Calculated properties

We ran r²SCAN on KVO₂(SO₄) (P2₁2₁2₁, #19) and found that its single-crystal elastic constant C11 is 53.9 GPa, its single-crystal elastic constant C12 is 12.8 GPa, its single-crystal elastic constant C13 is 27.5 GPa, its single-crystal elastic constant C22 is 35.6 GPa, its single-crystal elastic constant C23 is 25.8 GPa and its single-crystal elastic constant C33 is 57.6 GPa.
When arsenopyrite iron arsenic sulfide is calculated with r²SCAN, the single-crystal elastic constant C44 is 122 GPa, the single-crystal elastic constant C55 is 111 GPa, the single-crystal elastic constant C66 is 136 GPa, the single-crystal elastic constant C15 is 13.4 GPa, the single-crystal elastic constant C25 is -17.4 GPa and the single-crystal elastic constant C35 is -26.6 GPa.
We ran r²SCAN on silver metaborate (Cc, #9) and found that its single-crystal elastic constant C44 is 14.1 GPa, its single-crystal elastic constant C55 is 14.0 GPa, its single-crystal elastic constant C66 is 7.7 GPa, its single-crystal elastic constant C15 is 3.6 GPa, its single-crystal elastic constant C25 is -6.9 GPa and its single-crystal elastic constant C35 is -12.2 GPa.
We ran r²SCAN on Sc₄C₂S (Cmcm, #63) and found that its single-crystal elastic constant C44 is 75.1 GPa, its single-crystal elastic constant C55 is 76.0 GPa and its single-crystal elastic constant C66 is 94.4 GPa.
When Sn₄As₃Se (C2/m, #12) is calculated with r2SCAN+rVV10, the single-crystal elastic constant C11 is 98.7 GPa, the single-crystal elastic constant C12 is 56.5 GPa, the single-crystal elastic constant C13 is 52.1 GPa, the single-crystal elastic constant C22 is 107 GPa, the single-crystal elastic constant C23 is 41.8 GPa and the single-crystal elastic constant C33 is 119 GPa.
We ran r²SCAN on TaNb₆Bi (Pm-3, #200) and found that its single-crystal elastic constant C11 is 295 GPa, its single-crystal elastic constant C12 is 112 GPa and its single-crystal elastic constant C44 is 76.0 GPa.
We ran r²SCAN on HfAu₂Zn (Fm-3m, #225) and found that its single-crystal elastic constant C11 is 163 GPa, its single-crystal elastic constant C12 is 149 GPa and its single-crystal elastic constant C44 is 44.1 GPa.
When Al7S10 (R32) is calculated with r²SCAN, the single-crystal elastic constant C11 is 48.9 GPa, the single-crystal elastic constant C12 is 9.7 GPa, the single-crystal elastic constant C13 is 10.7 GPa, the single-crystal elastic constant C33 is 74.8 GPa, the single-crystal elastic constant C44 is 21.1 GPa and the single-crystal elastic constant C14 is -2.1 GPa.
When Tb7MnI12 (R-3) is calculated with r2SCAN+rVV10, the single-crystal elastic constant C15 is -1.0 GPa.
When barium metaniobate (C222₁, #20) is calculated with r²SCAN, the single-crystal elastic constant C11 is 158 GPa, the single-crystal elastic constant C12 is 39.2 GPa, the single-crystal elastic constant C13 is 30.7 GPa, the single-crystal elastic constant C22 is 226 GPa, the single-crystal elastic constant C23 is 86.7 GPa and the single-crystal elastic constant C33 is 202 GPa.
We ran r²SCAN on Pd8Zn2Al (C2/m) and found that its single-crystal elastic constant C44 is 69.7 GPa, its single-crystal elastic constant C55 is 29.8 GPa, its single-crystal elastic constant C66 is 70.9 GPa, its single-crystal elastic constant C15 is -25.7 GPa, its single-crystal elastic constant C25 is 1.9 GPa and its single-crystal elastic constant C35 is 21.0 GPa.
We ran r²SCAN on Ag3BO3 (R-3c) and found that its single-crystal elastic constant C11 is 159 GPa, its single-crystal elastic constant C12 is 116 GPa, its single-crystal elastic constant C13 is 83.2 GPa, its single-crystal elastic constant C33 is 63.8 GPa, its single-crystal elastic constant C44 is 13.9 GPa and its single-crystal elastic constant C14 is -13.5 GPa.